When NpGa6 (space group P4/nbm) is calculated with r2SCAN meta-GGA, the unit cell volume (14 atoms) is 269.5 Å³.
We ran r²SCAN+rVV10 on Sc2Te2Se (space group Immm) and found that its unit-cell volume is 275.5 Å³ and its number of atoms in the cell is 10.